DFT results

[r²SCAN] Zn₃Ir₂Ba [Cmcm]: width of hyperbolic range = 0.00 eV, mean interband ε2 from 800 to 2500 nm = 40
[r²SCAN+U and HSE06] CrMnLaCaO₆ [Pc]: highest polar longitudinal frequency = 759 cm-1
[r²SCAN] NASICON-type CsZr₂P₃O₁₂, for T = 600 K: lattice thermal conductivity within one 100 nm grain (a) = 1.2 W/(m K), lattice thermal conductivity within one 100 nm grain (b) = 1.2 W/(m K), lattice thermal conductivity within one 100 nm grain (c) = 1.4 W/(m K)
[r²SCAN+SOC] Y₂AsTe [R3m]: formation energy = -1.73 eV/atom
[r²SCAN] Sn₆CuY₂ [Cmmm]: plasma frequency = 4.43 eV, rms Fermi velocity = 8.39 ×10⁵ m/s, resistivity times mean free path = 22.5 ×10⁻¹⁶ Ω m², lowest plasma frequency = 2.70 eV, highest plasma frequency = 5.43 eV, resistivity times mean free path along best axis = 15.1 ×10⁻¹⁶ Ω m²
[GGA-PBEsol] RuCs₂F₆ [P-3m1] (remark: doubtful): lattice constant c = 5.031 Å; vs expt.: a = 6.23, c = 5 Å (hexagonal, X-ray powder diffraction)
[HSE06 + spin-orbit coupling] β-Na2S2 [P63/mmc], holes: Seebeck coefficient at 900 K (doping 1e+18 per cm³) = 809 μV/K, Seebeck coefficient at 900 K (doping 1e+19 per cm³) = 611 μV/K, Seebeck coefficient at 900 K (doping 1e+20 per cm³) = 413 μV/K, Seebeck coefficient at 900 K (doping 1e+21 per cm³) = 217 μV/K
[r²SCAN] InRhHf₂ [P4/mmm]: interband ε2 (0.5 eV) = 41, interband ε2 (0.75 eV) = 33, interband ε2 (1 eV) = 36, interband ε2 (1.25 eV) = 30, interband ε2 (1.5 eV) = 22, interband ε2 (2 eV) = 20
[SevenNet-0 (machine-learned potential)] Hf₂YN₃ [P-3m1], uniaxial [0001] strain of +1%: lowest optical phonon at the zone centre (negative if imaginary) = 79.83 cm⁻¹
[r²SCAN+D3(BJ)] Sb₂S₂Te [R3m], freestanding sheet, 2 monolayers (remark: doubtful): surface ionization energy = 4.38 eV
[r²SCAN+U shifted to the HSE06 gap] CeBrCl₂ [P2₁/m]: refractive index at 589 nm (at 3° from a) = 1.83, refractive index at 589 nm (nearly perpendicular to the ab plane) = 1.86, refractive index at 589 nm (along b) = 1.89
[r²SCAN + spin-orbit coupling] Cu2ZnSnTe2Se2 [C2] (remark: The undoped crystal's own electrons and holes change the coefficient by 10 μV/K or more up to 10¹⁹ per cm³ at 300 K, up to 10²⁰ at 600 K and up to 10²⁰ at 900 K, and the second set's often at heavier doping and lower temperature too. Those values, of which some even have their sign reversed, hang on the gap, and on giving electrons and holes the same relaxation time. r2SCAN usually makes a gap too narrow. HSE06 gives these bands a gap of 0.50 eV): undoped Seebeck coefficient (third, 300 K) = -109 μV/K, undoped Seebeck coefficient (third, 600 K) = -62 μV/K, undoped Seebeck coefficient (third, 900 K) = -20 μV/K
[r²SCAN+rVV10] P41212 SiO2(100) on R3m BaTiO3(11-20): shortest distance across = 1.60 Å
[HSE06 + spin-orbit coupling] Si₀.₈₇₅Ge₀.₀₆₂₅Sn₀.₀₆₂₅/SiGe (Ge fraction 0.6875) heterojunction, (001) orientation, at the in-plane lattice constant of Si₀.₅Ge₀.₅: hole barrier from the first layer into the second = -0.371 eV, calculated first layer's gap = 0.894 eV, calculated second layer's gap = 0.892 eV
[r²SCAN] LaRhHg [Cmcm]: permittivity at 633 nm (ε1) = -1.6, permittivity at 633 nm (ε2) = 22
[SCAN] Ba6Al4(B6O13)(B6O14)(BO3)2 [P-1]: lattice constant a = 7.012 Å, lattice constant b = 13.888 Å, lattice constant c = 14.724 Å, cell angle α = 86.49 degrees, cell angle β = 89.04 degrees, cell angle γ = 83.45 degrees
[r²SCAN] IrTiSc [P-62m]: unscreened plasma energy of free electrons = 2.49 eV, least unscreened plasma energy over polarisations = 2.01 eV, lowest plasmon = 12.20 eV, sunlight absorbed by an opaque piece = 50 %, daylight through a 10 nm film = 28 %, width of hyperbolic range = 0.00 eV
[GGA-PBEsol] Cu₄Ni₃Co [P-4m2]: shear modulus (Hill average) = 77.37 GPa, Young's modulus (Hill average) = 205.3 GPa, elastic constant C11 = 252.8 GPa, elastic constant C12 = 167.6 GPa, elastic constant C13 = 171.1 GPa, elastic constant C33 = 252.9 GPa
[r²SCAN+rVV10] tetragonal Pb₂ZrTiO₆(110) [perovskite (100)] covered by monoclinic As₂Se₃(010): work of separation = 0.44 J/m², shortest distance across = 2.85 Å, interface dipole = -0.40 eV
[r²SCAN] BiY₂SbS₆ [Pm] (remark: doubtful): static dielectric constant = 28.4
[r²SCAN] ZnRh₄Y₃ [P4/mmm]: states at the Fermi level = 0.32 per eV per atom
[DFT-LDA] Ge₃C (11-20) [R-3m], 7.3 Å slab: density of states within about 0.2 eV of the Fermi level = 0.371 states/eV per atom
[MS-PBEl] AlBaP₂O₈ [P-3m1]: density of states within about 0.4 eV of the Fermi level = 0.505 states/eV per atom
[r²SCAN] AlGaCuSr [R3m]: mean Bader basin volume (Sr) = 21.4 Å³, mean Bader basin volume (Cu) = 23.9 Å³, mean Bader basin volume (Ga) = 27.7 Å³, mean Bader basin volume (Al) = 15.9 Å³